Cs2TlCuGeTe4 [P212121] by DFT (r2SCAN) => magnetic moment 0.00 μB/formula unit
Pb2BiO2 [P21/c] by rev-vdW-DF2 => net moment per formula unit 0.00 μB
CeTe3 [Cmcm] by r2SCAN+rVV10 => magnetic moment 0.81 μB/formula unit
CsGdZnTe3 [Cmcm] by r2SCAN+D4 (remark: in its own antiferromagnetic order) => net moment 0.00 μB/formula unit
LiAlS2 [Pna21] by r2SCANh => total magnetic moment per formula unit 0.00 μB
Pr2PdO4 [I4/mmm] by DFT (r2SCAN) (remark: 4f moments left out) => total spin moment 0.00 μB/formula unit
CsCoSn3O8 [Cm] by PBE+U (remark: another spin order may be lower) => net moment 4.00 μB/formula unit
PdSe [P42/mmc] by hybrid DFT (HSE06) => net magnetic moment per f.u. 0.00 Bohr magnetons